RbCaCrCl6 (P-31c, No. 163) was studied in r2SCAN+U+rVV10, where its mean electron effective mass equals 28.00 m_e.
Ti3GeO8 (C222, No. 21) was studied in r2SCAN meta-GGA, where its formation energy equals -2.92 eV/atom.